According to r²SCAN, Ni3Ir (I4/mmm) has a N_3d(E_F) of Ni in states/(eV·Ni atom) of 1.10 and a N_5d(E_F) of Ir in states/(eV·Ir atom) of 0.86.
At the r²SCAN level, ordered ScGa₀.₅Al₀.₅ (P4/mmm) shows a closest Sc–Ga contact distance of 2.89 Å and a closest Sc–Al contact distance of 2.93 Å.
At the r²SCAN level, PbVS₃ (Cmc2₁) (spins ferromagnetic) shows a maximum local spin moment of 1.006 μ_B.
At the r²SCAN level, NbMn₄In (F4̄3m) shows a ΔH_f of 0.0 eV/atom.